DFT results

Compound  Space group  Method  Remark  Total magnetic moment [μB per formula unit]
MnNi8  No. 139  r2SCAN  -  9.14
CrCdSTe  No. 156  PBEsol  another spin order may be lower  3.46
TaCoNi2  No. 38  r2SCAN  -  0.00
Ga2SiS  No. 122  r2SCAN  -  0.00